First-principles data

At the r²SCAN level, GaInZnSe3Te in #1 (P1-ordered, unlike-pair fraction 67%) shows a hole effective mass (harmonic mean over directions) of 0.362 mₑ and an E_rel (reference: P1 ordering, 100% unlike pairs) of 6.356 meV per atom.
At the r²SCAN+rVV10 level, C13H11N3O3 in Pc shows an elastic constant C46 of 0.1 GPa.
According to r²SCAN, ScAlGe in P-62m has a formation enthalpy of -0.58 eV/atom.
According to r²SCAN+U, Co2As2O7 in Cm has an electric field gradient Vzz at Co of 8.80 ×10²¹ V/m², an electric field gradient asymmetry η at the cobalt nucleus of 0.44, an unsigned quadrupole coupling constant (QCC) of Co of 89.4 MHz and a maximum cobalt nuclear quadrupole resonance (NQR) frequency of 18.8 MHz.
According to r²SCAN, β-PrZnPO in R-3m has a ρ of 5.80 g/cm³ and a ΔE vs. competing phases of -100 meV per atom.
At the r²SCAN level, GaZn4Mg in #216 shows a L* of 94, a color coordinate a* of 1, a yellowness (b*) of 1 and a C* value in CIELAB color space of 1.
At the r²SCAN level, CrB in Cmcm (+0.75% shear strain between [001] and [010]) shows an average nearest-neighbor distance ⟨dNN⟩ of 1.955 Å, a minimum first-shell distance around B of 1.766 Å and a longest B–X distance (X = first-shell neighbor) of 1.774 Å.
According to r²SCAN+SOC, BiPd5 in #67 (under uniaxial strain of +2.25% in the [100] direction) has a density of states N(E) averaged over approximately EF ± 0.4 eV of 0.696 states/eV per atom.
At the r²SCAN level, In2Ir in #70 shows an average volume per atom of 20.0 A^3/atom.
At the r²SCAN level, Al3NiCa3Si2 in #189 shows an elastic constant C11 of 134 GPa, an elastic constant C12 of 35.6 GPa, an elastic constant C13 of 44.2 GPa, an elastic constant C33 of 142 GPa and an elastic constant C44 of 72.0 GPa.
According to r²SCAN+D3(BJ), TiZrHfSe6 in #149 (biaxially strained by +1.5% in the (0001) plane) has an average volume per atom of 24.7 A^3/atom.
According to HSE, the aluminum-sulfur pair (Al_{Ga}–S_{O}) in beta-gallium oxide (remark: the host may rearrange around Al_Ga–S_O(+4)) has a metastable transition level ε(+5/+4) measured from the VBM of 0.10 eV, a metastable transition level ε(+5/+4) measured down from the CBM of 4.08 eV, a metastable transition level ε(+4/+3) measured from the VBM of 1.90 eV and a metastable transition level ε(+4/+3) measured down from the CBM of 2.28 eV.
According to r²SCAN, AlIn2Ba2 in #12 has a formation enthalpy of -0.49 eV/atom.
According to HSE, Bi8Pd3La4 in #115 has a calculated electronic band gap of 0.00 eV.
At the r²SCAN level, strontium orthogermanate in #40 (biaxially strained by -2% in the (010) plane) shows a longest O–X distance (X = first-shell neighbor) of 1.768 Å and a lattice strain Δd/d0 of the (010) planes of 3.086 %.
According to SCAN, Al2Ir in #225 has a density of states N(E) averaged over approximately EF ± 0.2 eV of 0.397 states/eV per atom and an avg. Fermi velocity vF of 8.861 10⁵ m/s.